Calculated properties

According to the RPA on a second structure type (on r2SCAN's orbitals), aluminium arsenide has a relative energy of the rock-salt form by the RPA of 355 meV per atom.